First-principles data

## Cs4UO2(CO3)3 in C2/c
r²SCAN results
occupation n_2p per C atom: 1.4
occupied C 2p band center relative to the valence band maximum: -5.27 eV
occupation n_2p per O atom: 4.7
occupied O 2p band center relative to the valence band maximum: -2.47 eV

## ordered Ta2.5Nb1.5Pt in Amm2
GGA-PBEsol results
polycrystalline longitudinal sound velocity: 4.348 km s⁻¹
polycrystalline shear wave velocity: 1.912 km s⁻¹
Debye temperature from elastic wave velocities: 249.7 K

## TlLa2IO8 in C2/m
r²SCAN results
hole effective mass at 9° from [10−1]: 1.9 m0
hole effective mass along [010]: 2.5 m0
hole effective mass at 15° from [101]: 8.6 m0

## NaNdSe2 in R-3m
r2SCAN+rVV10 results
modulus of rigidity (G): 27 GPa
E-modulus: 66 GPa

## Au4SnBi2Sb in I4/mmm
r2SCAN+rVV10 results
resistivity × MFP, worst axis: 13.3 ×10⁻¹⁶ Ω m²

## K2PaF6 in P-62m
r²SCAN results
enthalpy of formation: -3.7 eV/atom

## PbMgS2 in P3m1
optB86b-vdW results
calculated Eg^dir: 1.579 eV

## Pnma SrH2(011) on Pnma LaAsTe(001), fit 3
r2SCAN+rVV10 with HSE06 band edges results
band offset VBM(SrH2) − VBM(LaAsTe): -1.77 eV
band offset CBM(SrH2) − CBM(LaAsTe): 1.98 eV

## Mn0.25Co0.75B in Pnma, random substitutional alloy
r²SCAN results
mean atomic volume: 8 Å3/atom

## Pd6InSb in P-6m2, neutral Pd vacancy defect (v_Pd) (site 1 of 2), 24 atoms per supercell, pure elements as reference
OFR2 results
remark: doubtful: it includes the strain energy of another functional's geometry
energy of formation: 1.0 eV

## U4Ru7Ge6 in Im-3m
r²SCAN results
mean atomic volume: 17 Å3/atom

## HfCu in P4/nmm
r²SCAN results
absorptive part of the interband relative permittivity at 3 eV: 18
absorptive part of the interband relative permittivity at 5 eV: 9.0